Simulation summary

ordered Sn₀.₅Ge₀.₂₅Si₀.₂₅ [P6₃mc, #186], neutral Ge_Si center, supercell of 32 atoms / r²SCAN / D(E) averaged from about 0.4 eV below to about 0.4 eV above EF: 0.191 states/eV per atom